Within r2SCAN, tetragonal BaNdMn2O5 (P4/mmm) is found to have a T_N (without 4f moments) of 496 K, a MFA critical temperature neglecting the 4f magnetic moments of 696 K, a paramagnetic Curie temperature θ_p with 4f moments omitted of -77 K, a magnon energy bandwidth of 118 meV, a maximum spin wave speed c_max of 29 km s⁻¹ and a min. magnon speed of 19 km s⁻¹.
Within r2SCAN, SmCoGa2 (Cmmm) is found to have a T_N (without 4f moments) of 398 K, a MFA critical temperature neglecting the 4f magnetic moments of 704 K, a paramagnetic Curie temperature θ_p with 4f moments omitted of -386 K and a magnon energy bandwidth of 469 meV.